BiSn<sub>2</sub>Ga in No. 122 / r²SCAN / cell volume V: 541.3 Å³ / number of atoms in the cell: 16
SiSeS in No. 14 / r²SCAN+rVV10 / cell volume V (12 atoms): 295.8 Å³
AgSbTe in C2/m / HSE / cell volume V: 358.3 Å³ / number of formula units Z: 4
CdSr<sub>2</sub>TeO<sub>6</sub> in No. 12 / GGA-PBEsol / cell volume (Z = 2): 273.6 Å³
Ce4FeO10 in P2/c, No. 13 / r²SCAN+U / volume of the unit cell: 381.0 Å³ / number of atoms in the cell: 30
Ru<sub>4</sub>ZrSi<sub>3</sub> in No. 123 / GGA-PBEsol / unit cell volume (Z = 1): 107.1 Å³
Bi<sub>2</sub>Y<sub>8</sub>TeS<sub>5</sub> in No. 71 / r²SCAN / unit-cell volume: 797.7 Å³ / number of formula units Z: 2
Ti<sub>2</sub>ZrSi<sub>6</sub> in No. 21 / MS1 / unit cell volume: 269.8 Å³ / number of formula units Z: 2 / volume per atom: 14.99 Å³
Ti<sub>2</sub>Cu<sub>2</sub>Rb<sub>2</sub>PN<sub>3</sub> in No. 42 / PW91 / unit cell volume (40 atoms): 764.6 Å³
PbCrO<sub>4</sub>B in No. 62 / HSE / unit cell volume (28 atoms): 343.8 Å³
Mn<sub>9</sub>Cu<sub>6</sub>O<sub>20</sub> in No. 8 / r²SCAN+U / volume of the unit cell: 1470 Å³ / number of atoms in the cell: 140
SnSb<sub>2</sub>O<sub>6</sub> in No. 162 / r²SCAN / unit cell volume (9 atoms): 128.8 Å³
Al<sub>3</sub>Co in No. 194 / LDA / volume of the conventional unit cell: 107.6 Å³ / number of formula units Z: 2
TiO<sub>2</sub> in No. 180 / GGA-PBE / unit cell volume (9 atoms): 180.3 Å³
YLaO<sub>3</sub> in No. 156 / GGA-PBE / volume of the unit cell: 76.02 Å³ / number of formula units Z: 1 / volume per atom: 15.20 Å³
KLiH2O2 in P-4m2 / RPBE+D3 / unit cell volume: 75.21 Å³ / number of formula units Z: 1
Al<sub>3</sub>InP<sub>4</sub> in No. 115 / LDA / cell volume V: 168.6 Å³ / number of formula units Z: 1
RbTe in No. 189 / HSE / cell volume: 581.9 Å³ / number of atoms in the cell: 12
AgPd in No. 12 / PET-MAD-S 1.6 (machine-learned potential) / cell volume (8 atoms): 128.6 Å³
Mg6ZnSi in Pm-3 / MS-PBEl / unit cell volume (8 atoms): 162.4 Å³ / volume per atom: 20.30 Å³
SrPd2Cd2 in I4/mmm / r²SCAN+rVV10 / cell volume: 223.7 Å³ / number of atoms in the cell: 10
V<sub>2</sub>MgO<sub>5</sub> in No. 63 / r²SCAN / unit-cell volume: 403.5 Å³ / number of formula units Z: 4
NaN<sub>3</sub> in No. 166 / LDA / conventional cell volume (hexagonal axes, Z = 3): 159.8 Å³
InSrBaSbO<sub>6</sub> in No. 216 / r²SCAN / unit cell volume (40 atoms): 556.4 Å³